Simulation summary

compound; symmetry; functional; result
RbNaTe₃; Cmc2₁, no. 36; r²SCAN+rVV10; conventional cell volume (20 atoms) 711.0 Å³
MgGa2SiN4; I-42m; r²SCAN+rVV10; "conventional cell volume 174.4 Å³; number of atoms in the cell 16"
ScTi₆Nb; P6̄m2, no. 187; PET-OMAD-S (machine-learned potential); "conventional cell volume 139.9 Å³; number of formula units Z 1; volume per atom 17.48 Å³"
BaGaSbO₅; C2/c, no. 15; r2SCAN; "conventional cell volume 456.3 Å³; number of atoms in the cell 32"